Calculated properties

defect chalcopyrite mercury thiogallate
functional: PBE
net moment: 0.00 μB/formula unit

TlZr2AsSe2 (R-3m, #166)
functional: r²SCAN+rVV10
net moment: 0.00 μB/formula unit

ZnCoTe2O6 (P21)
functional: r²SCAN+U
net moment: 0.00 μB/formula unit

Sc5Zr5Ga6 (Cm)
functional: r²SCAN
net moment: 0.00 μB/formula unit

CaNiF6 (R-3)
functional: r²SCAN+U+rVV10
net moment: 0.00 μB/formula unit

Nb2CdC (niobium cadmium carbide) (R-3m, #166)
functional: r²SCAN+rVV10
net moment: 0.00 μB/formula unit

Cu7ZnO6 (copper zinc oxide) (C2/m, #12)
functional: r²SCAN+U
net moment: 0.00 μB/formula unit

intermetallic FeNi2Pt3 (Cmmm, #65)
functional: r²SCAN
net moment: 6.39 μB/formula unit

NaPu5Cl12 (sodium plutonium chloride) (C2/m, #12)
functional: r²SCAN+rVV10
net moment: 29.00 μB/formula unit

CoFe (R-3m)
functional: mBEEF
net moment: 4.43 μB/formula unit

TiSnO4 (titanium tin oxide) (Pca21, #29)
functional: r²SCAN
net moment: 0.00 μB/formula unit

Gd2Rh5CoB2 (gadolinium rhodium cobalt boride) (P4/mbm, #127)
functional: PBE+U
remark: another spin order may be lower
net moment: 11.63 μB/formula unit

Sr4CrFeO6 (C2/m)
functional: HSE06
remark: not the ground state; doubtful: the run may have ended in a false, metastable or unconverged electronic or spin state
net moment: 6.0 μB/formula unit

intermetallic Li15Sn4 (I-43d, #220)
functional: r²SCAN
net moment: 0.00 μB/formula unit

HgTh(AsO4)2 (I-4, #82)
functional: r²SCAN+rVV10
net moment: 0.00 μB/formula unit

intermetallic YPd5Al2 (I4/mmm, #139)
functional: r²SCAN
net moment: 0.00 μB/formula unit

L21 MnPd2In
functional: TPSS
net moment: 4.26 μB/formula unit

Zn4Sn5Bi6Te (zinc tin bismuth telluride) (F-43m, #216)
functional: r²SCAN+rVV10
net moment: 0.00 μB/formula unit

BaSrRuHfO6 (F-43m, #216)
functional: PBE
remark: another spin order may be lower
net moment: 2.0 μB/formula unit

intermetallic NbNi4Co (F-43m, #216)
functional: PBEsol
net moment: 1.78 μB/formula unit

intermetallic Ni2Pd3Au (Cmmm, #65)
functional: PBEsol
remark: another spin order may be lower
net moment: 2.15 μB/formula unit

Mg3NF3 (Pm-3m, #221)
functional: r²SCAN
net moment: 0.00 μB/formula unit

Sr2MnZrO6 (strontium manganese zirconium oxide) (Fm-3m, #225)
functional: r²SCAN+U
net moment: 0.00 μB/formula unit

Pd2In3 (P-3m1)
functional: r²SCAN
net moment: 0.00 μB/formula unit

KNa (P63/mmc)
functional: r²SCAN
net moment: 0.00 μB/formula unit

neptunium antimonide (Fm-3m, #225)
functional: HISS
net moment: 3.73 μB/formula unit

HfTiCN (R-3m)
functional: PBEsol
net moment: 0.00 μB/formula unit

Pb2MnWO6 (R-3m)
functional: r²SCAN
net moment: 0.00 μB/formula unit

TiTa3C2N2 (R-3m)
functional: r²SCAN
net moment: 0.00 μB/formula unit

alpha-VIr (Cmmm)
functional: r²SCAN
remark: the magnetic order is undecided
net moment: 0.00 μB/formula unit

VNiIr6 (Fmmm)
functional: r²SCAN
net moment: 0.00 μB/formula unit

copper metasilicate (Pmma, #51)
functional: HSE06+D3(BJ)
remark: not the ground state
net moment: 1.0 μB/formula unit